## 2D heterostructure GaS/ZrNI
r2SCAN+rVV10 with HSE06 band edges results
electron barrier from the lower sheet into the upper: 0.684 eV

## HfSe2 on Mo0.5W0.5Te2
r2SCAN+rVV10 with HSE06 band edges results
electron barrier from the lower sheet into the upper: -1.030 eV

## 2D heterostructure WTeS/MoxW1−xS2 (x = 0.5)
r2SCAN+rVV10 with HSE06 band edges results
electron barrier from the lower sheet into the upper: -0.355 eV

## 2D heterostructure WS2/GeBi2Te4
r2SCAN+rVV10 with HSE06 band edges results
electron barrier from the lower sheet into the upper: 0.921 eV

## 2D heterostructure WTeS/PtTe2
r2SCAN+rVV10 with HSE06 band edges results
electron barrier from the lower sheet into the upper: -0.351 eV

## 2D heterostructure PtTeS/HfSSe
r2SCAN+rVV10 with HSE06 band edges results
electron barrier from the lower sheet into the upper: -0.426 eV

## 2D heterostructure MoxW1−xTe2 (x = 0.5)/MoSeTe
r2SCAN+rVV10 with HSE06 band edges results
electron barrier from the lower sheet into the upper: -0.206 eV